Calculations on Fe₅Mn (No. 38) with Meep, on r2SCAN yield a contrast of the mask's dense lines of 94.5 % and a mask's difference in best focus between two pitches of 13.4 nm.